{"compound": "Re4FeSi3", "space_group": "I4/mcm", "method": "MACE-MPA-0 (machine-learned potential)", "unit cell volume [Å³]": 417.0, "number of atoms in the cell": 32}
{"compound": "CsCu2I2Cl", "space_group": "P21/m", "method": "r2SCAN+rVV10", "unit cell volume (Z = 2) [Å³]": 365.3, "volume per atom [Å³]": 30.44}